DFT results

Within GGA-PBE, AlB2N2P (space group I-4m2) is found to have an elastic modulus C13 of 126.7 GPa, an elastic modulus C33 of 389.0 GPa, an elastic modulus C44 of 191.8 GPa, a Poisson's ratio (Voigt–Reuss–Hill average) of 0.188, an empirically estimated Vickers hardness of 24.71 GPa and a longitudinal acoustic velocity (polycrystalline average) of 11.63 km/s.
HfSn2O4 (space group P21/c) was studied in r²SCAN, where its hole effective mass in the heaviest direction equals 2.79 m₀, its VB1–VB2 splitting at the VBM equals 1.23 eV, its minimum energy separation to the next conduction band for states near the CBM equals 1.13 eV and its smallest separation ΔE_min to the next band for near-edge hole states equals 0.45 eV.
Within GGA-PBEsol, AgN2Cl2 (space group Pnma) is found to have a mass density of 2.55 g/cm^3.
Within r²SCAN, Y3Bi4O8Cl5 (space group P4mm) is found to have a mass density of 6.59 g/cm^3, an energy relative to the most stable decomposition products of 47 meV per atom and a cohesive energy of 4.84 eV/atom.